| formula | space group | system | theory | remark | result |
|---|---|---|---|---|---|
| La5Si3N9 | #64 | gap: HSE06, wavelength: 365, pitch: 164, height: 292 | an index that was given by hand | with an index that was given by hand | efficiency of one zone of a flat lens at a wavelength of 365 nm 52 %; optical constant n of the film at a wavelength of 365 nm 3.12; thin-film extinction coefficient (k) at λ = 365 nm 0.10 |
| Ca4Pb3Ti3Ta5O24F3 | #1 | - | Meep, on r2SCAN with the gap of HSE06 | - | efficiency of one zone of a flat lens at a wavelength of 365 nm 78 % |